Computed values

Task: estimate the r²SCAN result for monoclinic Nb7C2 in No. 12.
Answer: volume 15.5 Å³ per atom

Q: What does HSE06 give for triclinic C6H6BIO2 in No. 2?
A: The calculated band gap is 4.27 eV.

Task: estimate the r²SCAN result for orthorhombic La3Ag2Zn2Si4 in No. 71.
Answer: resistivity times mean free path along worst axis 30.5 ×10⁻¹⁶ Ω m²

Q: What does HISS give for rhombohedral Ba2SrMn2O8 in No. 166?
A: The largest spin moment on one atom is 1.647 μB.

Task: estimate the r²SCAN+rVV10 shifted to the HSE06 gap result for monoclinic ordered Ba0.5Sr1.5PBr in No. 8.
Answer: calculated onset above band gap 0.09 eV, onset of direct absorption at 10 per μm 2.64 eV, direct absorption at 589 nm 0.00 per μm and efficiency of an ideal solar cell 0.5 μm thick by direct absorption 17.1 %

Q: What does r²SCAN give for stannite Cu2CdGeSe4 in I-42m?
A: The hole mass (in the ab plane) is 0.74 m_e and the hole mass (along c) is 0.74 m_e.

Q: What does r²SCAN give for TiP-type HfAs?
A: The nearest neighbours (Hf–As) is 2.65 Å.

Task: estimate the r²SCAN+rVV10 result for trigonal WMo2Se6 in No. 156.
Answer: calculated least direct gap 1.37 eV and calculated band gap with spin-orbit coupling 1.02 eV

Q: What does r²SCAN give for tetragonal Na7CuTa4Sb4O24 in No. 81?
A: The formation energy is -2.24 eV per atom.

Task: estimate the r²SCAN with spin–orbit coupling result for electrons in orthorhombic AuInGeS3 in No. 63 (remark: The undoped crystal's own electrons and holes change the coefficient by 10 μV/K or more up to 10¹⁸ per cm³ at 900 K, and the second set's often at heavier doping and lower temperature too. Those values hang on the gap, and on giving electrons and holes the same relaxation time. r2SCAN usually makes a gap too narrow. HSE06 gives these bands a gap of 1.23 eV).
Answer: highest power factor over relaxation time (with a coefficient of at least 100 microvolt per K, 300 K) 5.2 ×10¹⁰ W/(m K² s)

Q: What does r²SCAN shifted to the HSE06 gap give for rhombohedral PbHgTc2O8 in No. 166?
A: The refractive index at 589 nm (across c) is 2.23 and the refractive index at 589 nm (along c) is 2.82.

Q: What does r²SCAN+U+rVV10 give for TlCaFeCl5 in C2/c?
A: The nearest neighbours (Fe–Cl) is 2.32 Å, the nearest neighbours (Ca–Cl) is 2.62 Å and the nearest neighbours (Tl–Cl) is 3.03 Å.

Task: estimate the PBEsol+DMFT result for orthorhombic Zr4TiTaN6 in No. 38 (+2% biaxial strain in the (100) plane, other dimensions held).
Answer: largest lasting moment of a d shell in the paramagnet 0.070 μB, largest instantaneous moment of a d shell 1.424 μB and mass enhancement of the quasiparticles 1.040

Q: What does HSE06 give for monoclinic Na2Cu(CO3)(SO4) in No. 11?
A: The sizes of the largest moments within atomic spheres (Cu) is 0.71 μB.

Q: What does AMSET without the carriers' screening of phonons (r²SCAN's bands fitted to HSE06's, with spin-orbit coupling) give for RbLaS4 in P4/nbm?
A: The share of polar phonons in the pure crystal's scattering of electrons at 900 K is 92 %, the ratio of the best axis's peak power factor with electrons at 900 K by AMSET to the worst axis's at that doping is 100.0, the peak power factor with electrons at 900 K by AMSET along the best axis is 26.4 μW/(cm K²), the conductivity with 10¹⁹ electrons per cm³ at 900 K by AMSET is 6 S/cm and the mobility with 10¹⁹ electrons per cm³ at 900 K by AMSET is 4 cm²/(V s).

Experimentally, unstrained BP (F-43m) has a density of 2.9 g/cm³.
Q: What does r²SCAN+rVV10 give for hexagonal BP in No. 194 (+1.5% biaxial strain in the (0001) plane)?
A: The lattice constant a is 3.247 Å, the lattice constant c is 7.903 Å, the density is 1.923 g/cm³, the mean distance to the nearest neighbour is 1.875 Å, the shortest distance from P to its first shell of neighbours is 1.875 Å and the longest distance from P to its first shell of neighbours is 1.875 Å.

Task: estimate the r²SCAN+rVV10 result for the delafossite PtCoO2 (0001)/rhombohedral Bi2GeTe4 (0001) interface (remark: this method failed a lab check: work of separation).
Answer: work of separation 2.51 J/m²

Task: estimate the r²SCAN+rVV10 result for AgCrTe4 in P2/m.
Answer: elastic constant (C46) -5.0 GPa

Task: estimate the r²SCAN+rVV10 result for Sr9Sb3N2 in P-3m1.
Answer: interband ε2 (0.5 eV) 14, interband ε2 (0.75 eV) 5.8, interband ε2 (1 eV) 5.3, interband ε2 (1.25 eV) 7.2, interband ε2 (1.5 eV) 6.7 and interband ε2 (2 eV) 1.4

Q: What does r²SCAN give for tetragonal Sc3Ru5Si2 in No. 127?
A: The reflectance (450 nm) is 48 %, the reflectance (550 nm) is 45 %, the reflectance (633 nm) is 41 % and the reflectance (650 nm) is 40 %.

Q: What does r²SCAN+rVV10 give for monoclinic Sr2ZnSbAs in No. 11?
A: The elastic constant (C11) is 53.2 GPa, the elastic constant (C12) is 21.1 GPa, the elastic constant (C13) is 22.7 GPa, the elastic constant (C22) is 97.1 GPa, the elastic constant (C23) is 22.6 GPa and the elastic constant (C33) is 55.2 GPa.

Q: What does r²SCAN give for tetragonal ScMgGe2 in No. 123?
A: The calculated band gap is 0.00 eV.

Q: What does r²SCAN give for hexagonal TmAl3C3 in No. 194?
A: The electron Frohlich coupling is 1.00, the electron polaron binding is 47 meV, the electron polaron mass is 0.39 m_e, the hole Frohlich coupling is 1.11, the hole polaron binding is 50 meV and the hole polaron mass is 0.46 m_e.

Q: What does r²SCAN+rVV10 give for Ti(0001) on CaO(110) (rock salt structure) (remark: this method failed a lab check: a work of adhesion's change between two substrates)?
A: The work of separation is 2.73 J/m², the work of adhesion (at most twice the metal's surface energy) is 2.73 J/m² and the contact angle is 82 degrees.

In experiments on (NH4)2SO4 (orthorhombic, Pnma), the formation enthalpy is -1180.9 kJ/mol (298 K).
Q: What does r²SCAN+rVV10 give for (NH4)2SO4 in Pna21?
A: The formation energy is -0.92 eV per atom.

Q: What does r²SCAN+rVV10 give for tetragonal Na4HfSe4 in No. 137 (face: (0 0 1))?
A: The flatness of the equilibrium shape is 1 and the sphericity of the equilibrium shape is 0.84.

Q: What does r²SCAN give for trigonal Ca3P2S8 in No. 164 (remark: has imaginary modes)?
A: The electronic permittivity is 5.14, the refractive index is 2.27, the birefringence is 0.016, the reflectance below the gap is 0.150, the electronic polarisability is 40.2 Å³ per formula unit and the highest polar longitudinal frequency is 681 cm-1.

Q: What does HSE06 give for monoclinic SnSiS3 in No. 14?
A: The electronic permittivity is 6.14, the refractive index is 2.48, the birefringence is 0.285, the reflectance below the gap is 0.181 and the electronic polarisability is 18.2 Å³ per formula unit.

Q: What does r²SCAN+rVV10 give for K4Sb3 in Cmcm?
A: The daylight through a 10 nm film is 52 %, the width of hyperbolic range is 0.51 eV and the mean interband ε2 from 800 to 2500 nm is 2.6.

Q: What does r²SCAN+rVV10 give for orthorhombic Cs3Zn(NO3)I4 in No. 62?
A: The field gradient Vzz (Zn) is 0.98 ×10²¹ V/m², the field gradient's asymmetry (Zn) is 0.35, the quadrupole coupling size (Zn) is 2.89 MHz, the highest NQR line (Zn) is 0.847 MHz, the field gradient Vzz (N) is -0.159 ×10²¹ V/m² and the field gradient's asymmetry (N) is 0.15.

Q: What does r²SCAN+rVV10 give for tetragonal NaMnBi in No. 129?
A: The hole mass (in the ab plane) is 0.33 m_e and the hole mass (along c) is 3.4 m_e.

Q: What does r²SCAN give for orthorhombic Y3SiS2 in No. 71 (remark: metallic, and in good metals electrons carry most of the heat)?
A: The bulk over shear modulus is 1.45, the longitudinal sound speed is 6.07 km/s, the transverse sound speed is 3.64 km/s, the mean sound speed is 4.03 km/s, the Debye temperature is 424 K and the minimum lattice thermal conductivity is 0.93 W/(m K).